Computed values

r²SCAN gives RhPd₂Pt in #123 a total magnetic moment of 2.29 μB/formula unit.

r2SCAN+rVV10 gives Na₃Bi₄ in #220 a magnetic moment of 0.00 μB/formula unit.

r2SCAN+rVV10 gives CrNb2Se2S4 in Pm a total magnetic moment of 0.00 μB per formula unit.

r²SCAN gives BaFeAsO in #129 a total spin moment of 0.31 μB/formula unit.